Calculated properties

| Compound | Space group | Case | Method | Remark | Result | expt. |
|---|---|---|---|---|---|---|
| BaGaAl | Cm | - | r²SCAN | - | Al 3p orbital occupancy per atom 2.5; occupied Al 3p band centre relative to E<sub>F</sub> -2.41 eV | - |
| Hg<sub>3</sub>NaK<sub>4</sub>F<sub>12</sub> | Im-3m | - | HSE06 | - | calculated energy gap 0.00 eV | - |
| A-La<sub>2</sub>O<sub>3</sub> | - | Zr replacing La (Zr<sub>La</sub>) | r²SCAN with HSE06 band edges | further charges may be stable | (+1/−1) charge transition level above the VBM 4.71 eV; (+1/−1) charge transition level below the CBM 0.58 eV | - |
| beta-Ga<sub>2</sub>O<sub>3</sub> | C2/m | complex of N replacing O and Cl replacing O (N<sub>O</sub>–Cl<sub>O</sub>) | HSE06 | Cl_O–N_O(+4) may not be converged; shallow levels aren't counted | q<sub>max</sub> (most positive stable charge) 4 e | - |
| FeHfSi | P-62m | - | r²SCAN | - | maximum spin moment within an atomic sphere 2.08 Bohr magnetons | - |
| Zn(OH)Cl | P63mc | - | r²SCAN+rVV10 | - | splitting between the lowest and next conduction bands at the conduction band minimum 2.10 eV; smallest energy separation to the next band among states near the valence band maximum 0.00 eV; minimum eigenvalue of the hole effective-mass tensor 2.02 m_0; effective hole mass m<sub>h</sub>* along the direction of largest mass 16.23 m_0; abs(E<sub>v</sub>↑ − E<sub>v</sub>↓) 0.00 eV; splitting between the top two valence bands at the VBM 0.00 eV | - |
| Zn<sub>16</sub>PtY<sub>2</sub> | R3m | - | r²SCAN | - | Bader volume averaged over Y sites 16.3 Å³; Bader volume averaged over Pt sites 21.5 Å³; Bader volume averaged over Zn sites 15.0 Å³ | - |
| zinc-blende AlAs | F-43m | Al/As site exchange, charge: 0 | r²SCAN | - | formation energy of a close antisite pair 4.67 eV | - |
| Hf3CrAl3Ge2 | P-62m | - | r²SCAN | - | net spin moment 0.00 μ_B/atom | - |
| IrAgAuZn6 | Cm | - | LDA | - | mean density of states in a window of roughly ±0.4 eV centred on E<sub>F</sub> 0.257 states/eV per atom | - |
| RbH(100) contacted by NiMnSb(100) | - | - | r²SCAN+rVV10 with HSE06 band edges | this method failed a lab check: a barrier's change between two metals on one substrate | electron barrier height 1.26 eV; hole barrier height 2.64 eV | - |
| langasite-type SnGa<sub>5</sub>La<sub>3</sub>O<sub>14</sub> | - | H interstitial defect (H<sub>i</sub>) | HSE06 | By its imaginary polar vibration the perfect crystal would distort at 0 K, and these numbers are for the undistorted form | (+1/−1) charge transition level above the VBM 4.00 eV; (+1/−1) charge transition level below the CBM 1.18 eV | - |
| MgSi(BO3)2 | R-3 | at 300 K | r²SCAN | - | 50% thermal conductivity accumulation frequency 161 cm^-1; 90% thermal conductivity accumulation frequency 343 cm^-1 | - |
| In<sub>3</sub>AlMo<sub>2</sub>Sc | Cmmm | Cmmm order with 25% unlike pairs | r²SCAN | - | mean density of states in a window of roughly ±0.4 eV centred on E<sub>F</sub> 0.531 states/eV per atom; energy relative to the Fmm2 ordering -11.78 meV atom⁻¹ | - |
| PdHfAs | P-62m | - | r²SCAN | - | avg. Im ε<sub>inter</sub> for λ from 800 to 2500 nm 26 | - |
| Ho3CrO6 | R-3 | - | r²SCAN+U | 4f moments left out; the magnetic order is undecided | net spin moment 0.30 μ_B/atom | - |
| V6CN2 | P42/mnm | - | r²SCAN | - | mean atoms-in-molecules (AIM) charge on V 0.95 e; mean atoms-in-molecules (AIM) charge on C -2.03 e; mean atoms-in-molecules (AIM) charge on N -1.85 e | - |
| Zn<sub>2</sub>NiCo | P4/mmm | - | r²SCAN | - | Im ε<sub>inter</sub> at ħω = 3 eV 11; Im ε<sub>inter</sub> at ħω = 5 eV 8.4 | - |
| Cu<sub>3</sub>LiK<sub>4</sub>F<sub>12</sub> | Im-3m | - | r²SCAN | - | minimum copper–fluorine bond distance d<sub>min</sub> 1.89 Å; minimum lithium–fluorine bond distance d<sub>min</sub> 2.10 Å; minimum potassium–fluorine bond distance d<sub>min</sub> 2.82 Å | - |
| Sn<sub>2</sub>Mg<sub>2</sub>K<sub>3</sub>Rb | Pm | - | r²SCAN | - | mean atomic volume 40.2 Å³/atom | - |
| Cu2ZnGeSe4 | Fmm2 | - | GGA-PBEsol | - | lattice parameter a 7.868 Å; unit-cell edge length b 7.874 Å; length of lattice vector c 11.09 Å; theoretical density 5.617 g/cm³; average nearest-neighbor distance ⟨d<sub>NN</sub>⟩ 2.389 Å; mean bond length at the Ge site for 4-fold coordination 2.422 Å | Cu2ZnGeSe4 (tetragonal): density 5.52 g/cm³ (calculated from X-ray cell) |
| Zn<sub>2</sub>Si<sub>2</sub>As<sub>3</sub>P | C2 | - | r²SCAN | - | per cent change in a-axis length for a unit-cell volume change of 1 per cent 0.33; axial strain ε<sub>b</sub> (%) at a volume strain of 1% 0.33; % change in c per 1% change in cell volume 0.34 | - |
| CuZn(110) on SrMoO4(112) (scheelite structure) | - | - | r²SCAN+rVV10 | - | equilibrium interfacial distance d<sub>0</sub> 1.61 Å | - |
| rock-salt BaSe | Fm-3m | hole carriers | r²SCAN + spin-orbit coupling | - | Seebeck coefficient (1e+18 cm⁻³ doping, 900 K) 751 uV/K; Seebeck coefficient (1e+19 cm⁻³ doping, 900 K) 553 uV/K; Seebeck coefficient (1e+20 cm⁻³ doping, 900 K) 359 uV/K; Seebeck coefficient (1e+21 cm⁻³ doping, 900 K) 188 uV/K | - |
| C<sub>8</sub>H<sub>5</sub>KO<sub>4</sub> | Pca2<sub>1</sub> | - | r²SCAN+rVV10 | - | vibrational Helmholtz free energy at 50 K 180 meV atom⁻¹; vibrational Helmholtz free energy at 100 K 178 meV atom⁻¹; vibrational Helmholtz free energy at 200 K 172 meV atom⁻¹; vibrational Helmholtz free energy at 298 K 161 meV atom⁻¹; vibrational Helmholtz free energy at 600 K 106 meV atom⁻¹; vibrational Helmholtz free energy at 1000 K -5 meV atom⁻¹ | - |
| PtRh<sub>4</sub> | Immm | - | r²SCAN | - | position of the reflectivity dip 400 nm; reflectivity at the dip wavelength 74 % | - |
| GaLi<sub>5</sub>S<sub>4</sub> | P2<sub>1</sub>/m | - | r²SCAN | without LO-TO splitting | top zone-centre optical mode 445 cm^-1 | - |
| V2AuGa | P4/mmm | - | r²SCAN | - | Néel temperature 963 K; magnetic transition temperature from mean-field theory (MFT) 1460 K; Curie–Weiss temperature -1610 K; energy width of the spin-wave spectrum 480 meV; spin-wave velocity v<sub>sw</sub> (maximum) 140 km/s | - |
| Ir<sub>4</sub>La<sub>9</sub>RbO<sub>24</sub> | I4/m | - | r²SCAN | - | energy separation to the next valence band of the same spin 0.05 eV | - |
| CaF<sub>2</sub> | Fm-3m | Cu interstitial defect (Cu<sub>i</sub>) | r²SCAN with HSE06 band edges | - | photoluminescence linewidth at 300 K for recombination of a conduction-band electron with the defect in charge state +2 0.90 eV | - |
| VScLa<sub>2</sub>O<sub>6</sub> | P2<sub>1</sub>/c | - | r²SCAN+U | - | energy separation to the next valence band of the same spin 0.00 eV | - |
| VInO<sub>4</sub>-I | - | Nb replacing In (Nb<sub>In</sub>) (site 1 of 2), 25% Nb | GGA-PBEsol | - | net spin magnetisation per cell 2 Bohr magnetons; largest local magnetic moment (spin contribution) 0.372 Bohr magnetons | - |